Simulation summary

Within DFT-LDA, Sr2FeI6 [Fm-3m] is found to have a cell volume V (36 atoms) of 1136 Å³ and a volume per atom of 31.57 Å³.